[r²SCAN] NbTiAgO5 (space group P-1): volume of the conventional unit cell (16 atoms) = 202.6 Å³, volume per atom = 12.66 Å³
[r²SCAN] ordered PbS0.75Se0.25 (space group Pmmn): volume of the conventional unit cell = 437.8 Å³, number of atoms in the cell = 16, volume per atom = 27.36 Å³
[r²SCAN] Sc2SbSe (space group Pnma): volume of the conventional unit cell (Z = 4) = 374.2 Å³
[PBEsol] strontium disilicide (space group R-3m): volume of the conventional unit cell (hexagonal axes) = 423.6 Å³, number of formula units Z = 6, volume per atom = 23.53 Å³
[MACE-MPA-0 (machine-learned potential)] MnNb2Ta (space group Immm): volume of the conventional unit cell (Z = 2) = 130.3 Å³
[r2SCAN+rVV10] Al5Zn2Li5H4 (space group R-3m): volume of the conventional unit cell (hexagonal axes, 48 atoms) = 563.0 Å³
[HSEsol] PbSn2S3 (space group P-3m1): volume of the conventional unit cell (Z = 1) = 145.5 Å³, volume per atom = 24.25 Å³
[SevenNet-0 (machine-learned potential)] Pd7CuZr4Mg4 (space group Cm): volume of the conventional unit cell (Z = 2) = 582.4 Å³
[r²SCAN] wurtzite zinc(II) oxide (space group P6_3mc): volume of the conventional unit cell (Z = 2) = 47.24 Å³
[PBE] Mg2CdCu3O6 (space group Cm): volume of the conventional unit cell (24 atoms) = 302.6 Å³
[HSE06] ZrPtPb (space group F-43m): volume of the conventional unit cell = 266.9 Å³, number of atoms in the cell = 12
[HSE06] AlLuZnSe4 (space group I-4): volume of the conventional unit cell (Z = 2) = 390.7 Å³
[r²SCAN] Mn3Cu3O8 (space group C2/m): volume of the conventional unit cell (28 atoms) = 281.4 Å³
[Stillinger-Weber (force field)] Zn6CdS7 (space group R3m): volume of the conventional unit cell (hexagonal axes, 42 atoms) = 858.9 Å³, volume per atom = 20.45 Å³
[SevenNet-0 (machine-learned potential)] PtPdTc2O8 (space group P-1): volume of the conventional unit cell (12 atoms) = 135.7 Å³
[PET-OMAD-S (machine-learned potential)] ordered Al2SiSe0.5S0.5 (space group P1): volume of the conventional unit cell = 359.6 Å³, number of atoms in the cell = 16
[Stillinger-Weber (force field)] ordered HgS0.4Te0.6 (space group Imm2): volume of the conventional unit cell = 598.4 Å³, number of atoms in the cell = 20, volume per atom = 29.92 Å³
[PBE] Pt2IrMo3Si3 (space group P3m1): volume of the conventional unit cell = 153.1 Å³, number of atoms in the cell = 9
[r²SCAN] MgCaAsBr (space group P4/nmm): volume of the conventional unit cell (8 atoms) = 200.8 Å³, volume per atom = 25.10 Å³
[r²SCAN] Sc2S2Se (space group Immm): volume of the conventional unit cell = 228.8 Å³, number of formula units Z = 2, volume per atom = 22.88 Å³
[optB86b-vdW] Ce2O3 (space group P-3m1): volume of the conventional unit cell = 75.70 Å³, number of formula units Z = 1
[PBE] Li2SbO4 (space group Imma): volume of the conventional unit cell (Z = 4) = 315.3 Å³
[PBEsol] GaIn2P3 (space group Imm2): volume of the conventional unit cell = 282.0 Å³, number of formula units Z = 2
[PBEsol] Ga4N2AsSb (space group Pmm2): volume of the conventional unit cell = 144.6 Å³, number of formula units Z = 1